Computed values

* omega-Ti: PBEsol 298.15 K entropy 30.08 J/(mol K) [experiment: Ti (P63/mmc): standard entropy 30.63 J/(mol K) (298.15 K)]
* lithium cadmium aluminum telluride (Li2CdAl2Te5) (space group C2): a learned potential, harmonic, on a structure that the potential relaxed and DFT didn't upper-to-lower edge frequency ratio of the lowest phonon band gap (machine-learning potential, 1 if no gap) 1.04, zero-point energy from a machine-learned potential 33.9 meV/atom, harmonic lattice entropy at 298 K from ML force field phonons 366 J/(mol K)